DFT (r2SCAN) predicts that wurtzite SeZn (remark: signs depend on the cell's orientation) has an ionic Pockels tensor component r33^ion of -0.24 pm/V, an ionic Pockels tensor component r13^ion of 0.23 pm/V and an ionic Pockels tensor component r51^ion of 0.20 pm/V.

DFT (r2SCAN) predicts that keatite O2Si has a formation energy from the elements of -3.01 eV atom⁻¹. When O2Si (tridymite) is measured, the formation enthalpy is -217.1 kcal/mol.

DFT (r2SCAN) gives cubic COs2Zr4 (Fd-3m, #227) an absorptive part of the interband relative permittivity at 3 eV of 18 and an absorptive part of the interband relative permittivity at 5 eV of 11.

DFT (r2SCAN) gives tetragonal Al3Mn2 (I4/mmm, #139) a Mn 3d PDOS per atom integrated over occupied states of 5.8, a normalized first moment of the occupied Mn 3d projected density of states about EF of -2.39 eV, an Al 3p PDOS per atom integrated over occupied states of 2.3 and a normalized first moment of the occupied Al 3p projected density of states about EF of -3.95 eV.

hybrid DFT (HSE06) gives a (100)-oriented surface of orthorhombic ordered Mg0.75Hg0.25S (Pmn2_1, #31) (top layer Mg2S2, then MgHgS2, from the bulk band edges) a surface ionization potential (IP) of 6.91 eV.

DFT (r2SCAN) predicts that trigonal LiNaTe2Zn (P3m1, #156) has a lowest zone-center optical phonon frequency (negative if imaginary) of 53.80 cm^-1, an average ε∞ of 6.011 and a direction-averaged n(0) of 2.452.

r²SCAN+rVV10 gives Pm-3n W(111) on R3m InSe(0001) (remark: this method failed a lab check: work of separation) an ideal work of separation (W_sep) of 2.21 J/m^2.

r²SCAN+U gives orthorhombic CrO5TiY (Pbam, #55) a bulk/shear modulus ratio of 2.13, a longitudinal wave speed cL of 7.63 km s⁻¹, a transverse sound velocity of 4.10 km s⁻¹, an average sound velocity of 4.57 km s⁻¹, a θD of 606 K and a minimum lattice thermal conductivity of 1.7 W/m-K.

r²SCAN+rVV10 gives rhombohedral Ba3MgS6U (R-3c, #167) (T/K = 600) an a-axis lattice thermal conductivity of a single 100 nm grain of 0.81 W/m-K, an intragrain lattice thermal conductivity along b for a grain size of 100 nm of 0.81 W/m-K and a phonon thermal conductivity in the c direction inside one 100 nm grain of 1.1 W/m-K.

r²SCAN+U predicts that Tl2WF6 (P21/c) has a W–F nearest-neighbor distance of 1.95 Å and a Tl–F nearest-neighbor distance of 2.74 Å.

hybrid DFT (HSE06) predicts that monoclinic C10H10ClNO3 (P2_1, #4) has a computed band gap of 4.54 eV.

DFT (r2SCAN) predicts that orthorhombic Ru2Tb5Te2 (Cmce, #64) has a shear elastic modulus of 23 GPa and an elastic modulus of 63 GPa.

DFT (r2SCAN) predicts that monoclinic MnPt3Zn (C2/c, #15) has a density of states at the Fermi level with spin-orbit coupling of 0.46 per eV per atom and a binding energy per atom relative to free atoms (SOC included) of 4.54 eV atom⁻¹.

DFT (r2SCAN) gives orthorhombic H4Na3Rh (Cmcm, #63) a density of states effective mass for electrons of 0.82 m_e, an effective DOS Nc (T = 300 K) of 1.9e+19 cm⁻³, an energy separation to the next conduction band of 0.17 eV, a hole effective mass of 0.92 m_e, a valence-band density-of-states effective mass of 8.2 m_e and a valence band effective density of states Nv at room temperature of 5.9e+20 cm⁻³.

r²SCAN+rVV10 gives rhombohedral SrZrN2(10-14) deposited on cubic BaTe(100) an ideal work of separation (W_sep) of 0.559 J/m^2, a minimum interfacial distance of 2.96 Å and an interfacial dipole energy of -0.765 eV.

r²SCAN shifted to the HSE06 gap predicts that RbNdCr2O8 (P-3m1) (remark: 4f levels left out) has an absorption threshold for vertical transitions at α = 1 μm⁻¹ of 4.16 eV, a computed absorption onset relative to the band gap of 0.08 eV, an absorption threshold for vertical transitions at α = 10 μm⁻¹ of 4.22 eV, a direct optical absorption coefficient α at λ = 589 nm of 0.00 per μm and an ideal solar conversion efficiency of a 0.5 micron thick PV cell without phonon-assisted absorption of 0.0 %.

DFT-PBEsol predicts that orthorhombic CMgScSnTi (Pmmm, #47) ([010] axis strained by +2.25%, remaining dimensions unchanged) (remark: without LO-TO splitting) has an ω_max(Γ) of 566 cm^-1.

hybrid DFT (HSE06) predicts that Cu in an interfacial interstitial site of the Ge-on-Si(111) heterostructure (1.95×10¹⁴ cm⁻²) (remark: another sort of site lies lower) has a dopant segregation energy (interface minus Si bulk) of 0.01 eV, a dopant segregation energy (interface minus Ge bulk) of -0.44 eV and an impurity energy in bulk germanium relative to bulk silicon of 0.45 eV.

DFT (r2SCAN) predicts that rhombohedral Ga6GeIn12 (R-3, #148) has an In 5s partial density of states at the Fermi level per eV per In atom of 0.11, an In 5p partial density of states at the Fermi level per eV per In atom of 0.29, a Ga 4s partial density of states at the Fermi level per eV per Ga atom of 0.092, a Ga 4p partial density of states at the Fermi level per eV per Ga atom of 0.26, a Ge 4s partial density of states at the Fermi level per eV per Ge atom of 0.087 and a Ge 4p partial density of states at the Fermi level per eV per Ge atom of 0.28.

DFT (r2SCAN) predicts that tetragonal LaNiP2V (I-4m2, #119) has a plasma frequency of 1.81 eV, a root-mean-square Fermi velocity of 2.58 ×10⁵ m/s, a figure of merit ρ0λ of 42.0 ×10⁻¹⁶ Ω m², a ħω_p,min of 1.70 eV, a plasma frequency along the direction where it is highest of 1.86 eV and a ρλ along the most favorable axis of 41.9 ×10⁻¹⁶ Ω m².

DFT (r2SCAN) gives HfVMo (Imma) a Hf 5d partial density of states at the Fermi level per eV per Hf atom of 0.89, a V 3d partial density of states at the Fermi level per eV per V atom of 1.48 and a Mo 4d partial density of states at the Fermi level per eV per Mo atom of 0.42.

DFT (r2SCAN) predicts that tetragonal Au5RhZn8 (I-4, #82) has a computed band gap of 0.00 eV.

r²SCAN+rVV10 gives CaF2-type NiSi2(111) deposited on monoclinic HfO2(10-1) (remark: this method failed a lab check: work of separation) an ideal work of separation (W_sep) of 1.34 J/m^2.

hybrid DFT (HSE06) gives monoclinic F7NaNp2 (C2/m, #12) a computed band gap of 3.36 eV.